- CdAl4O7 (C2/c): DFT-r2SCAN volume of the conventional unit cell (48 atoms) 584.2 Å³, volume per atom 12.17 Å³
- Ni5P4 (P63mc): DFT-r2SCAN volume of the unit cell 429.1 Å³, number of formula units Z 4
- HfAgNiAl (P6$_{3}$mc): SOGGA unit-cell volume (Z = 2) 126.0 Å³
- CaEu$_{3}$Sb$_{3}$Te (Pm$\bar{3}$m): DFT-r2SCAN cell volume V (Z = 1) 270.0 Å³